Bi2Te2.267Se0.733 (R-3m), random alloy by HSE06 hybrid DFT → energy gap to the conduction band edge at the zone-boundary point k = (0, 0, 1.5) 1.09 eV
In₀.₁₀₈Ga₀.₈₉₂P (F4̄3m, #216), configurationally random alloy by HSE06 hybrid DFT → L-point conduction-band edge relative to the valence-band top 2.47 eV, band gap from the valence band maximum to the conduction band edge near k = (0.39, 0.39, 0.39) 2.56 eV